Q: What does HSE06+BSE give for Al2SnI6 (space group R3)?
A: The E_b^exc of the direct-exciton ground state is 0.629 eV and the energy of the first bright exciton is 2.444 eV.

Q: What does r2SCAN+rVV10 give for monoclinic Fr2HgTe2 (space group C2/m)?
A: The hole effective mass at 7° from the normal to the ab plane is 0.91 m_e, the hole effective mass along the b axis is 1.6 m_e and the hole effective mass m_h* at 7° from [100] is 2.0 m_e.

Task: estimate the r2SCAN with HSE06 band edges result for Ce incorporated on the Sr sublattice (CeSr) in antiferrodistortive SrTiO3 (growth conditions giving the lowest defect formation energy) (remark: further charges may be stable; By its imaginary polar vibration the perfect crystal would distort at 0 K, and these numbers are for the undistorted form).
Answer: formation energy (charge +2, Fermi level at VBM) -5.42 eV and formation energy (charge +1, Fermi level at VBM) -3.44 eV

Q: What does r2SCAN meta-GGA give for Li7CN2 (space group P4/mmm)?
A: The net magnetic moment μ is 0.00 μ_B/atom.